Simulation summary

Formula & Symmetry & System & Method & Remark & Result \\
\hline
PuNi2GeH & Cmcm & - & DFT (r2SCAN) & - & DOS at E$_F$ 0.56 per eV per atom \\
InZn$_4$Al$_2$ & C2/m & - & DFT (r2SCAN) & without LO-TO splitting & ω$_{max}$(Γ) 372 cm^-1 \\
hexagonal GaN (11$\bar{2}$0)/monoclinic HfZrO$_4$ (10$\bar{2}$) [ferroelectric hafnia (210)] interface & - & - & r2SCAN+rVV10 with HSE06 band edges & - & VBO (GaN relative to HfZrO$_4$) 1.75 eV; CBO (GaN relative to HfZrO$_4$) -0.768 eV \\
Li2ThSnSe4 & P2/m & -3% biaxial strain in the (001) plane & rVV10 & - & theoretical min. direct gap 0.897 eV \\
W5Si3-type pentavanadium trisilicide & - & - & DFT (r2SCAN) & - & DOS at E$_F$ 0.51 per eV per atom \\
TiNi$_9$Sb$_2$ & P4/mmm & - & DFT (r2SCAN) & - & real part of the relative permittivity at 633 nm -6.2; imaginary part of the dielectric function at 633 nm 24 \\
K$_2$MgMnF$_6$ & Fm$\bar{3}$m & - & hybrid DFT (HSE06) & - & theoretical minimum vertical gap between the valence and conduction bands 5.72 eV \\
ZrFe4Al8 & I4/mmm & - & DFT (r2SCAN) & - & root-mean-square displacement of Zr along one axis at 298 K 0.071 Å; root-mean-square displacement of Fe along one axis at 298 K 0.061 Å; root-mean-square displacement of Al along one axis at 298 K 0.073 Å \\
CsH3As4O12 & P1 & - & DFT (r2SCAN) & - & r2SCAN E$_g$ w/o SOC 3.83 eV \\
YAlSi & Cmcm & - & derived from the RPA on the volume (on r2SCAN's orbitals) & - & density (RPA) 4.097 g cm⁻³ \\
Pb$_4$SSe$_2$Te & R3m & - & hybrid DFT (HSE06) & - & theoretical bandgap energy 0.88 eV \\
TiTeSe$_4$ & Imma & - & r2SCAN+SOC & - & spin splitting of the valence band 0.00 meV; valence-band spin-splitting constant 0.00 eV Å; spin splitting of the conduction band 0.00 meV; k-linear conduction-band spin-splitting coefficient 0.00 eV Å \\
C17H13F3N2O3S & P-1 & - & r2SCAN+rVV10 & - & carbon 2p occupation number per atom 2.7; occupied C 2p band centre relative to the VBM -4.48 eV; hydrogen 1s occupation number per atom 0.7; occupied H 1s band centre relative to the VBM -5.54 eV; oxygen 2p occupation number per atom 4.8; occupied O 2p band centre relative to the VBM -2.82 eV \\
Ca2Cu3ZnGe4 & P-4m2 & - & DFT (r2SCAN) & - & imaginary part of the dielectric constant due to interband transitions at 3 eV 13; imaginary part of the dielectric constant due to interband transitions at 5 eV 7.6 \\
Pt5GeSi & P4/mmm & - & DFT (r2SCAN) & - & mean interband ε″ (800–2500 nm) 26 \\
AgSnO(PO4) & #15 & Ag antisite on the Sn site, host decomposition products as atomic reservoirs & r2SCAN with HSE06 band edges & - & defect formation energy at the valence band maximum (q = -2) 5.27 eV; defect formation energy at the valence band maximum (q = -3) 8.59 eV \\
NbOI2Br & C2 & - & r2SCAN+rVV10 & - & splitting of the top two valence bands 0.05 eV \\
HfPdAu6 & C2/m & C2/m order with 83% unlike pairs & hybrid DFT (HSE06) & doubtful: it includes the strain energy of another functional's geometry & configurational energy relative to the ordered C2/m structure containing 50% unlike pairs 27.08 meV atom⁻¹ \\
La$_4$IrPtAu$_2$ & P2/m & - & DFT (r2SCAN) & - & imaginary part of the dielectric constant due to interband transitions at 3 eV 9.8; imaginary part of the dielectric constant due to interband transitions at 5 eV 7.4 \\
CuGeF6 & P-1 & at 300 K & DFT (r2SCAN) & - & Λ$_{median}$ of heat-carrying phonons 14 nm; median speed of heat-carrying phonons 2.5 km/s; median relaxation time τ of the heat carriers 5.1 ps \\
CrB-type niobium monoboride & Cmcm & biaxial ε$_∥$ = +0.8%, (001) plane & DFT-PBEsol & - & lowest ω$_{opt}$(Γ) (< 0 if imaginary) 221.8 cm^-1 \\
LaPtIn & P$\bar{6}$2m & - & DFT (r2SCAN) & - & average volume per atom 24.0 A^3/atom \\
CuPtS$_4$ & C2/c & - & r2SCAN+rVV10 & - & shear modulus 18.8 GPa; tensile modulus 46.6 GPa; lateral contraction ratio ν 0.24; ρ$_{calc}$ 4.93 g cm⁻³; B 8.1 GPa; universal anisotropic index 32 \\
Ba$_2$Au$_5$In$_3$ & P$\bar{4}$m2 & - & DFT (r2SCAN) & - & imaginary part of the dielectric constant due to interband transitions at 3 eV 7.2; imaginary part of the dielectric constant due to interband transitions at 5 eV 5.5 \\
TlAg2CrCl8 & P2/m & - & r2SCAN+U+rVV10 & - & magnitude of the spin contribution to the chromium magnetic moment in the presence of SOC 2.75 μ_B \\
In$_7$GaAs$_8$ & I$\bar{4}$m2 & - & hybrid DFT (HSE06) & - & theoretical largest spacing between adjacent energy levels near the Fermi level 0.404 eV; theoretical HOMO-LUMO energy gap ΔE$_{HL}$ 0.404 eV \\
yttrium monosilicate (Y$_2$SiO$_5$) & Pnma & - & DFT (r2SCAN) & - & electron Fröhlich coupling constant 2.80; binding energy of the electron polaron 181 meV; conduction-band polaron mass 1.0 m_0; mean longitudinal optical phonon energy 62 meV \\
CaMgBiCl & R-3m & - & PET-MAD-S 1.6+D3(BJ) (machine-learned potential) & - & average volume per atom 27.7 A^3/atom \\
WTiSn$_2$S$_8$ & C2/m & - & DFT-PBEsol & - & near-Fermi-level density of states (DOS, window half-width ≈ 0.4 eV) 0.426 states/eV per atom \\
CrNbO4 & Pbcn & - & r2SCANh & - & formation enthalpy -2.76 eV per atom \\
Al$_3$GaN$_4$ & Pm$\bar{3}$m & - & DFT-PBEsol & - & average volume per atom 8.6 A^3/atom \\
ZrRuRhAl & F$\bar{4}$3m & - & DFT (r2SCAN) & - & mean Zr Bader volume 11.9 Å^3; mean Ru Bader volume 21.2 Å^3; mean Rh Bader volume 20.9 Å^3; mean Al Bader volume 7.6 Å^3 \\